DFT results

When scheelite-type SmAsO<sub>4</sub> is calculated with DFT-r2SCAN, the C<sub>V</sub>,m at 50 K is 16.2 J/(mol K), the C<sub>V</sub>,m at 100 K is 46.2 J/(mol K), the C<sub>V</sub>,m at 200 K is 87.0 J/(mol K), the C<sub>V</sub>,m at 298 K is 109.8 J/(mol K), the C<sub>V</sub>,m at 600 K is 136.2 J/(mol K) and the C<sub>V</sub>,m at 1000 K is 144.6 J/(mol K).
When potassium cadmium antimonide (KCdSb) (No. 129) is calculated with DFT-PBEsol, the third-law entropy at 298.15 K is 139.68 J/(mol K).
When the (100) surface of cobalt boride (Co<sub>3</sub>B) (No. 62) (5.1 Å film) is calculated with PBEsol+DMFT, the γ is 78.16 mJ/(mol K²).
We ran DFT-r2SCAN on CuAl (C2/m) and found that its vibrational contribution to the entropy at 50 K is 3.8 J/(mol K), its vibrational contribution to the entropy at 100 K is 16.0 J/(mol K), its vibrational contribution to the entropy at 200 K is 39.8 J/(mol K), its vibrational contribution to the entropy at 298 K is 57.0 J/(mol K), its vibrational contribution to the entropy at 600 K is 90.2 J/(mol K) and its vibrational contribution to the entropy at 1000 K is 115.2 J/(mol K).